DFT results

r²SCAN+rVV10 predicts that orthorhombic Ni6Al5Sn (Cmmm) has a conventional cell volume (24 atoms) of 294.2 Å³ and a volume per atom of 12.26 Å³. DFT-PBE gives monoclinic ordered Mg0.75Hg0.25F2 (C2/m) a conventional cell volume (24 atoms) of 306.3 Å³ and a volume per atom of 12.76 Å³. DFT-HSE06 gives rhombohedral Pb6SnSe7 (R-3m) a conventional cell volume (hexagonal axes, Z = 3) of 1221 Å³. revTPSS gives hexagonal Zr4GaC2S (P-6m2) a conventional cell volume of 128.4 Å³ and a number of atoms in the cell of 8. r²SCAN+rVV10 gives α-germanium telluride a conventional cell volume (hexagonal axes) of 163.3 Å³ and a number of formula units Z of 3. EAM (force field) gives orthorhombic Fe6Co3Ni3Pt2 (Amm2) a conventional cell volume of 321.5 Å³ and a number of formula units Z of 2. DFT-r2SCAN gives tetragonal TlAuS2 (P4bm) a conventional cell volume of 203.2 Å³ and a number of atoms in the cell of 8. DFT-PBEsol predicts that tetragonal Ca2InGaN2 (P4mm) has a conventional cell volume of 100.3 Å³ and a number of atoms in the cell of 6. DFT-HSE06 predicts that cubic SrErIr4 (F-43m) has a conventional cell volume of 434.9 Å³, a number of atoms in the cell of 24 and a volume per atom of 18.12 Å³. r²SCAN+rVV10 gives tetragonal Hg3CdZn4Se8 (P-4) a conventional cell volume of 405.9 Å³, a number of atoms in the cell of 16 and a volume per atom of 25.37 Å³. r²SCAN+rVV10 gives TlMo2Cl7 (P-1) a conventional cell volume of 234.7 Å³ and a number of atoms in the cell of 10. PET-MAD-S 1.6 (machine-learned potential) predicts that cubic Nb12Bi3Sb (Fm-3) has a conventional cell volume (64 atoms) of 1216 Å³ and a volume per atom of 19.00 Å³. DFT-PBEsol gives tetragonal FeAgO4 (I-4) a conventional cell volume (Z = 2) of 170.6 Å³. r²SCAN+D4 predicts that orthorhombic Ca2MgO3 (Immm) has a conventional cell volume of 147.2 Å³, a number of formula units Z of 2 and a volume per atom of 12.27 Å³. DFT-r2SCAN predicts that orthorhombic Sc2GaGe (Amm2) has a conventional cell volume of 155.5 Å³ and a number of atoms in the cell of 8. DFT-r2SCAN predicts that hexagonal Ce2Zn17 (P63/mmc) has a conventional cell volume (38 atoms) of 605.0 Å³. r²SCAN+rVV10 predicts that triclinic RbTlIn3Br5 (P1) has a conventional cell volume of 317.5 Å³ and a number of atoms in the cell of 10. Stillinger-Weber (force field) predicts that monoclinic Cd2HgTe3 (Cc) has a conventional cell volume (24 atoms) of 813.3 Å³. MACE-MPA-0+D3(BJ) (machine-learned potential) gives orthorhombic SrSc2HfO6 (Imm2) a conventional cell volume (20 atoms) of 254.5 Å³. DFT-PBEsol gives tetragonal NbSiO4 (I41md) a conventional cell volume of 232.9 Å³ and a number of formula units Z of 4. DFT-HSE06 predicts that tetragonal ordered Cd0.5Zn0.5Te (I-42d) has a conventional cell volume (16 atoms) of 511.4 Å³. DFT-HSE06 gives trigonal Cd2ZnSe3 (P3m1) a conventional cell volume of 162.0 Å³ and a number of formula units Z of 1. DFT (LDA) predicts that CsYSe2 (P-3m1) has a conventional cell volume (4 atoms) of 121.7 Å³ and a volume per atom of 30.42 Å³. DFT-PBEsol gives tetragonal Ti3Ru2Zn (P4/mmm) a conventional cell volume of 86.26 Å³ and a number of atoms in the cell of 6.